MnHg<sub>3</sub>Te<sub>4</sub> (P-43m, No. 215) by r²SCAN + spin-orbit coupling => magnetocrystalline anisotropy K 0.059 MJ/m³, E<sub>MAE</sub> 0.099 meV per magnetic atom
Pt<sub>4</sub>FeMg<sub>3</sub> (P4/mmm, No. 123) by r²SCAN + spin-orbit coupling => magnetocrystalline anisotropy K -4.50 MJ/m³, E<sub>MAE</sub> -3.4 meV per magnetic atom
VMg<sub>2</sub>F<sub>6</sub> (P4<sub>2</sub>/mnm, No. 136) by r²SCAN + spin-orbit coupling => magnetocrystalline anisotropy K -0.049 MJ/m³, E<sub>MAE</sub> -0.032 meV per magnetic atom, total spin magnetisation (μ₀M_spin) 0.34 T
MnTaB<sub>3</sub> (Cmcm, No. 63) by r²SCAN + spin-orbit coupling => magnetocrystalline anisotropy K 1.09 MJ/m³, E<sub>MAE</sub> 0.30 meV per magnetic atom
AlMoMn<sub>2</sub> (P4/mmm, No. 123) by r²SCAN + spin-orbit coupling => magnetocrystalline anisotropy K 0.38 MJ/m³, E<sub>MAE</sub> 0.068 meV per magnetic atom, anisotropy field 0.88 T, dimensionless magnetic hardness (κ) 0.64, theoretical maximum energy product 227 kJ/m³, total spin magnetisation (μ₀M_spin) 1.07 T
Co<sub>2</sub>FeTa (P4/mmm, No. 123) by r²SCAN + spin-orbit coupling => magnetocrystalline anisotropy K -1.24 MJ/m³, E<sub>MAE</sub> -0.13 meV per magnetic atom, total spin magnetisation (μ₀M_spin) 0.68 T
InMnYBr<sub>6</sub> (P-31c, No. 163) by r²SCAN + spin-orbit coupling => magnetocrystalline anisotropy K -0.014 MJ/m³, E<sub>MAE</sub> -0.027 meV per magnetic atom
Ga<sub>3</sub>Zn<sub>9</sub>Cr<sub>2</sub> (P-3m1, No. 164) by r²SCAN + spin-orbit coupling => magnetocrystalline anisotropy K 0.13 MJ/m³, E<sub>MAE</sub> 0.089 meV per magnetic atom
RuMn<sub>2</sub>As (F-43m, No. 216) by r²SCAN + spin-orbit coupling => magnetocrystalline anisotropy K 4.03 MJ/m³, E<sub>MAE</sub> 0.70 meV per magnetic atom
Co<sub>2</sub>SrSi (R-3m, No. 166) by r²SCAN + spin-orbit coupling => magnetocrystalline anisotropy K -0.89 MJ/m³, E<sub>MAE</sub> -0.21 meV per magnetic atom
HfIn<sub>2</sub>MnO<sub>6</sub> (R3, No. 146) by r²SCAN + spin-orbit coupling => magnetocrystalline anisotropy K -0.12 MJ/m³, E<sub>MAE</sub> -0.090 meV per magnetic atom
PdRu<sub>6</sub>V<sub>5</sub> (Immm, No. 71) by r²SCAN + spin-orbit coupling => magnetocrystalline anisotropy K 0.077 MJ/m³, E<sub>MAE</sub> 0.020 meV per magnetic atom, total spin magnetisation (μ₀M_spin) 0.11 T